Q: What does DFT-r2SCAN give for PtAgC (space group P3)?
A: The ΔEf is -0.01 eV per atom.

Task: estimate the Meep, on r2SCAN result for La3Rh6Sb5 (space group Pmmn).
Answer: 365 nm extinction ratio as a wire-grid polarizer 22.5 dB and transmission of the wire grid at 365 nm 65 %

Task: estimate the r2SCAN+U result for MgMnB2O5 (space group P-1).
Answer: vib. free energy (50 K) 101 meV atom⁻¹, vib. free energy (100 K) 100 meV atom⁻¹, vib. free energy (200 K) 94 meV atom⁻¹, vib. free energy (298 K) 82 meV atom⁻¹, vib. free energy (600 K) 15 meV atom⁻¹ and vib. free energy (1000 K) -124 meV atom⁻¹

Task: estimate the DFT-r2SCAN result for a (100) slab of Cu3GaIr4Os2Ta2S16 (space group I-42m).
Answer: surface formation energy 0.70 J/m^2

Q: What does DFT-r2SCAN give for Tl3Mn2ScSe6 (space group C2/m)?
A: The site-resolved magnetic moment (Mn) is 4.07 μ_B and the site-resolved magnetic moment (Sc) is 0.04 μ_B.

Task: estimate the DFT-r2SCAN result for ordered Mg0.5Zn0.5Se (space group R3m).
Answer: ΔEf -1.14 eV per atom

Task: estimate the DFT-r2SCAN result for LaRhPtAl5 (space group Imm2).
Answer: 450 nm reflectance 52 %, 550 nm reflectance 55 %, 633 nm reflectance 54 % and 650 nm reflectance 54 %

Q: What does DFT-r2SCAN give for Ca2RhGe (space group Amm2)?
A: The small-sphere absorption in water over the 400–700 nm range is 23 μm²/μm³ and the small-sphere absorption in water over the 700–1350 nm range is 5.0 μm²/μm³.